Calculated properties

Hf5Te4 in I4/m, +0.5% biaxial strain in the (001) plane | PBEsol | density of states within about 0.2 eV of the Fermi level 0.514 states/eV per atom | energy relative to the unstrained cell 0.336 meV/atom | mean in-plane stress, positive in tension 0.459 GPa